Computed values

We ran rMS-RPBEl on a sheet of Hf2TaS3Te3 (Cm) (1 layer) and found that its DOS within ~0.2 eV of E_F is 0.433 states/eV per atom.
We ran rev-vdW-DF2 on tetradymite-type Bi2Te2Se and found that its lowest zone-center optical phonon frequency (negative if imaginary) is 38.83 cm-1.
When PdNi2Al (P4/mmm, no. 123) (uniaxial strain ∥ [001]: -1%) is calculated with PBEsol, the DOS within ~0.2 eV of E_F is 0.885 states/eV per atom, the mean magnitude of the group velocity on the Fermi surface is 2.628 10⁵ m/s, the DOS spin polarization near E_F is -37.55 %, the maximum spin magnetic moment on a single atom is 0.301 μ_B, the strain energy per atom is 0.592 meV/atom and the σ_uniaxial (tensile > 0) is -1.427 GPa.
When Rb3AuI2 (I4/mmm, no. 139) is calculated with HISS+SOC, the conduction-band effective mass is 0.58 m_0.
When SrPt3As (I4mm, no. 107) is calculated with r2SCAN, the CIELAB lightness L* is 75, the color coordinate a* is 4, the CIELAB b* is -2 and the C* value in CIELAB color space is 4.
We ran r2SCAN on Ag2Au3 (C2/m) and found that its CIELAB lightness L* is 92, its color coordinate a* is -1, its CIELAB b* is 37 and its C* value in CIELAB color space is 37.
When Ca2LaPaO6 (R3, no. 146) is calculated with r2SCAN, the energy above the ground-state hull is 77 meV/atom, the cohesive energy is 6.75 eV per atom, the mass density is 5.78 g cm⁻³ and the formation enthalpy with spin-orbit coupling is -3.615 eV per atom.
When Rb3Ag2NiCl9 (P-3m1, no. 164) is calculated with r2SCAN+U+rVV10, the average Bader volume of Rb is 26.9 Å³, the average Bader volume of Ag is 15.6 Å³, the average Bader volume of Ni is 9.9 Å³ and the average Bader volume of Cl is 27.7 Å³.